Calculated properties

ordered Cu2Al0.5In0.5S3 (space group Cm) / PET-OMat-S (machine-learned potential) / volume of the unit cell (24 atoms): 464.9 Å³
Cu2InAlS4 (space group P-3m1) / r2SCAN / volume of the unit cell: 164.6 Å³ / number of formula units Z: 1
MgLa2Y (space group P4mm) / r2SCAN / volume of the unit cell (4 atoms): 131.3 Å³
InSbSTe2 (space group R3m) / PBE+D3(BJ) / volume of the unit cell (hexagonal axes): 413.5 Å³ / number of formula units Z: 3
CdCl2-type manganous chloride / HSE06+D3 (remark: D3 may have made this false) / volume of the unit cell (hexagonal axes): 199.3 Å³ / number of formula units Z: 3 / volume per atom: 22.15 Å³
EuZnSi (space group Immm) / MACE-MPA-0 (machine-learned potential) / volume of the unit cell (12 atoms): 268.1 Å³ / volume per atom: 22.34 Å³
zinc(II) bromide (space group I4_1/acd) / BLYP (remark: it relaxed far from the starting structure) / volume of the unit cell (Z = 32): 4215 Å³ / volume per atom: 43.91 Å³
V2CrCo (space group P4/mmm) / PBEsol / volume of the unit cell: 46.78 Å³ / number of atoms in the cell: 4
ordered AlP0.5Sb0.5 (space group P4/mmm) / PET-MAD-S 1.6 (machine-learned potential) / volume of the unit cell (4 atoms): 80.15 Å³
MoNb2AlC3 (space group R3m) / PET-OMat-S (machine-learned potential) / volume of the unit cell (hexagonal axes): 248.6 Å³ / number of atoms in the cell: 21
Ga3SeS2 (space group Cm) / rVV10 / volume of the unit cell: 566.1 Å³ / number of atoms in the cell: 24
ZrNb3Mo3Al (space group R3) / r2SCAN / volume of the unit cell (hexagonal axes): 413.6 Å³ / number of atoms in the cell: 24
AgCu2InF8 (space group I-4) / r2SCAN+U / volume of the unit cell: 301.9 Å³ / number of atoms in the cell: 24
Mn3Ru3Si2P (space group P-62m) / r2SCAN / volume of the unit cell: 120.8 Å³ / number of atoms in the cell: 9 / volume per atom: 13.42 Å³
SnGeSe3 (space group P2_1/c) / r2SCAN+rVV10 / volume of the unit cell: 550.1 Å³ / number of atoms in the cell: 20 / volume per atom: 27.51 Å³
ordered Sn0.25Ge0.25Si0.5O2 (space group P3) / r2SCAN / volume of the unit cell: 213.7 Å³ / number of atoms in the cell: 12 / volume per atom: 17.81 Å³
Ni4AgSe8 (space group F-43m) / PBEsol / volume of the unit cell: 1021 Å³ / number of atoms in the cell: 52 / volume per atom: 19.64 Å³
La2TeO6 (space group P21) / r2SCAN / volume of the unit cell: 822.4 Å³ / number of formula units Z: 6 / volume per atom: 15.23 Å³
tungsten(IV) oxide (space group P2_1/c) / r2SCAN / volume of the unit cell (Z = 4): 119.2 Å³ / volume per atom: 9.936 Å³
Hg4ZnSeTe4 (space group R3m) / Stillinger-Weber (force field) / volume of the unit cell (hexagonal axes): 942.0 Å³ / number of atoms in the cell: 30
lithium hexafluoroarsenate(V) (space group C2/m) / PET-MAD-S 1.6 (machine-learned potential) / volume of the unit cell (Z = 2): 195.4 Å³
SbGaP2 (space group Pmmn) / PBEsol / volume of the unit cell (Z = 2): 151.4 Å³
MoAl (space group Cmmm) / PET-OMAD-S (machine-learned potential) / volume of the unit cell: 59.55 Å³ / number of atoms in the cell: 4
GaAl4N2P3 (space group I-4m2) / PET-OMat-S (machine-learned potential) / volume of the unit cell (Z = 2): 321.0 Å³